formula & symmetry & system & method & remark & result \\
\hline
ZnSb₂F₈ & C2/m, #12 & n-type conduction & HSE06+SOC & - & thermopower at 600 K for a doping level of 1e+18 cm⁻³ -723 uV/K; thermopower at 600 K for a doping level of 1e+19 cm⁻³ -525 uV/K; thermopower at 600 K for a doping level of 1e+20 cm⁻³ -330 uV/K; thermopower at 600 K for a doping level of 1e+21 cm⁻³ -154 uV/K \\
orthorhombic Li₄SnS₄ & - & n-type conduction & r2SCAN+SOC & - & thermopower at 600 K for a doping level of 1e+18 cm⁻³ -693 uV/K; thermopower at 600 K for a doping level of 1e+19 cm⁻³ -495 uV/K; thermopower at 600 K for a doping level of 1e+20 cm⁻³ -297 uV/K; thermopower at 600 K for a doping level of 1e+21 cm⁻³ -97 uV/K \\
Ca₂AlF₇ & Pnma, #62 & hole carriers & r2SCAN+SOC & The holes are so heavy that they may hop rather than move in bands, which the calculation assumes & thermopower at 600 K for a doping level of 1e+18 cm⁻³ 834 uV/K; thermopower at 600 K for a doping level of 1e+19 cm⁻³ 635 uV/K; thermopower at 600 K for a doping level of 1e+20 cm⁻³ 437 uV/K; thermopower at 600 K for a doping level of 1e+21 cm⁻³ 237 uV/K \\
Sr2ZnGe2O7 & P-421m & electrons & r2SCAN+SOC & - & thermopower at 600 K for a doping level of 1e+18 cm⁻³ -466 uV/K; thermopower at 600 K for a doping level of 1e+19 cm⁻³ -272 uV/K; thermopower at 600 K for a doping level of 1e+20 cm⁻³ -106 uV/K \\
Sr₃Al₂MoO₉ & P-3m1, #164 & n-type conduction & r2SCAN+SOC & - & thermopower at 600 K for a doping level of 1e+18 cm⁻³ -787 uV/K; thermopower at 600 K for a doping level of 1e+19 cm⁻³ -588 uV/K; thermopower at 600 K for a doping level of 1e+20 cm⁻³ -391 uV/K; thermopower at 600 K for a doping level of 1e+21 cm⁻³ -199 uV/K \\
C₂H₆N₄NaO₄P & C2/c, #15 & n-type conduction & r2SCAN+SOC & - & thermopower at 600 K for a doping level of 1e+18 cm⁻³ -664 uV/K; thermopower at 600 K for a doping level of 1e+19 cm⁻³ -466 uV/K; thermopower at 600 K for a doping level of 1e+20 cm⁻³ -270 uV/K; thermopower at 600 K for a doping level of 1e+21 cm⁻³ -90 uV/K \\
SrMg₂CrN₄ & Pmn2₁, #31 & hole carriers & HSE06+SOC & - & thermopower at 600 K for a doping level of 1e+18 cm⁻³ 727 uV/K; thermopower at 600 K for a doping level of 1e+19 cm⁻³ 530 uV/K; thermopower at 600 K for a doping level of 1e+20 cm⁻³ 336 uV/K; thermopower at 600 K for a doping level of 1e+21 cm⁻³ 172 uV/K \\
GaAlAsP & R3m, #160 & hole carriers & r2SCAN+SOC & - & thermopower at 600 K for a doping level of 1e+18 cm⁻³ 604 uV/K; thermopower at 600 K for a doping level of 1e+19 cm⁻³ 408 uV/K; thermopower at 600 K for a doping level of 1e+20 cm⁻³ 228 uV/K; thermopower at 600 K for a doping level of 1e+21 cm⁻³ 93 uV/K \\